First-principles data

Calculations on tetragonal KBiF4 [I4_1/amd, No. 141] with DFT (r2SCAN) yield a cell volume V of 389.3 Å³ and a number of formula units Z of 4.